Calculated properties

| compound | symmetry | case | method | remark | result | experiment |
|---|---|---|---|---|---|---|
| Mg6PdPt5 | Cmmm | - | r2SCAN | - | plasma frequency 6.58 eV; root mean square (RMS) electron velocity on the Fermi surface 11.4 ×10⁵ m/s; interconnect figure of merit ρλ 13.3 ×10⁻¹⁶ Ω m²; plasma frequency along the direction where it is lowest 6.05 eV; maximum plasma frequency 7.48 eV; resistivity–mean free path product along the best axis 10.1 ×10⁻¹⁶ Ω m² | - |
| Ca2Pd3Au | R-3m | - | r2SCAN | metallic, and in good metals electrons carry most of the heat | electronic thermal conductivity from the Wiedemann–Franz law at room temperature 59 W/(m K); K/μ 2.51; longitudinal wave velocity 4.30 km s⁻¹; vt 2.19 km s⁻¹; mean sound velocity vm 2.46 km s⁻¹; characteristic Debye temperature Θ 273 K; κL,min 0.67 W/(m K) | - |
| AuGeAs | C2 | Ge vacancy (V_Ge) | r2SCAN with HSE06 band edges | further charges may be stable | N_unpaired (q = 0) 0.00; N_unpaired (q = -1) 1 | - |
| Mg3MnFe4Mo4O16 | C2/m | - | r2SCAN+U | - | formation energy per atom -2.10 eV/atom | - |
| ordered Ga0.125Al0.875N | Cm | Al diffusion via vacancies, ion charge: 3, path: the easiest | r2SCAN on a learned potential's paths | - | diffusion barrier 2.12 eV | - |
| AuGaSn2 | R3m | - | r2SCAN | - | Re(ε) at 633 nm -22; imaginary part of the relative permittivity at 633 nm 20 | - |
| PrDyS3 | Pnma | - | r2SCAN | - | valence-band separation Ev1 − Ev2 0.00 eV | - |
| NiV2Se6 | C2/m | - | r2SCAN | - | density ρ 5.62 g/cm^3; formation energy ΔEcp relative to the most competing phases 76 meV/atom; atomisation energy per atom 3.84 eV/atom; density of states at the Fermi level 0.27 per eV per atom | - |
| HfO2 | - | interstitial Ag diffusion, polar orthorhombic, q=+1 | r2SCAN | this method missed its lab check | migration barrier along [0 0 1] 1.23 eV | - |
| Mg2CdZnS4 | I-42m | - | r2SCAN | - | rms vibrational amplitude of magnesium in the c direction at 298 K 0.111 Å; u_rms of Mg perpendicular to c at 298 K 0.110 Å; rms vibrational amplitude of cadmium in the c direction at 298 K 0.124 Å; u_rms of Cd perpendicular to c at 298 K 0.117 Å; rms vibrational amplitude of zinc in the c direction at 298 K 0.110 Å; u_rms of Zn perpendicular to c at 298 K 0.111 Å | - |
| Ca2Mn2O5 | Pbam | - | HSE06 | - | magnitude of the largest Mn magnetic moment within atomic spheres 3.16 μB | - |
| Cu2Al2Te3Se | C2 | Te vacancy (V_Te), on the 2a site, fractional coordinates 0, 0.74, 0 | DD-RSH-CAM | further charges may be stable | (+2/0) transition level above the valence band 0.35 eV; (+2/0) transition level below the conduction band 2.13 eV; (0/-2) transition level above the valence band 1.66 eV; (0/-2) transition level below the conduction band 0.82 eV | - |
| ScGaMgO4 | R3m | Mg-site Ag (Ag_Mg), 1/4 substitution | BLYP | - | net spin magnetization integrated over the cell 1 μB; maximum spin magnetic moment on a single atom 0.390 μB | - |
| RbZnCl3 | Cmc2_1 | - | r2SCAN+rVV10 | - | electron mass parallel to the a-axis 0.39 m_e; electron effective mass along the b axis 0.45 m_e; electron effective mass along c 0.48 m_e | - |
| Au4In4Bi3Sb | Cm | neutral Au vacancy (V_Au) (next to 4 Bi, 3 In and 1 Sb), 36-atom supercell | HSE06 | - | density of states within about 0.4 eV of the Fermi energy 0.372 states/eV per atom | - |
| Fe2(SeO3)3 | P6_3/m | - | optB86b-vdW | in its own antiferromagnetic order | total magnetic moment per atom 0.00 μB per atom | - |
| Ru4CuAl3 | P4/mmm | - | mBEEF | - | cell volume per atom 12.9 Å³/atom | - |
| tetragonal titanium trialuminide (112)/orthorhombic AlInN2(010) [wurtzite (10-10)] interface | - | - | r2SCAN+rVV10 | - | minimum interfacial distance 1.97 Å; interface dipole (ID) 0.39 eV | - |
| Zn4OF6 | P42/nmc | - | r2SCAN | - | mh* (ab plane) 3.8 m_e; hole effective mass along the c axis 4.4 m_e | - |
| GaGeSe | R-3m | - | r2SCAN+rVV10 shifted to the HSE06 gap | - | refractive index perpendicular to the c axis at 589 nm 3.33; refractive index nc at 589 nm 3.31 | - |
| BeCdSn2P4 | I-4 | at 300 K | r2SCAN | - | 50% thermal conductivity accumulation frequency 40 1/cm; 90% thermal conductivity accumulation frequency 87 1/cm | - |
| Eu2Fe(BO3)2 | C2/m | - | r2SCAN+U | - | Nv at room temperature 8.3e+20 cm^-3; splitting between the top valence band and the next same-spin band 0.00 eV | - |
| CaMnNb2N4 | Cmcm | - | r2SCAN | - | average atomic basin volume of calcium from Bader analysis 11.2 Å³; average atomic basin volume of manganese from Bader analysis 8.9 Å³; average atomic basin volume of niobium from Bader analysis 11.0 Å³; average atomic basin volume of nitrogen from Bader analysis 12.5 Å³ | - |
| Ti3SiC2 MAX phase | - | - | revPBE | - | a 3.087 Å; length of lattice vector c 17.809 Å | a = 3.067, c = 17.671 Å (312 MAX phase) |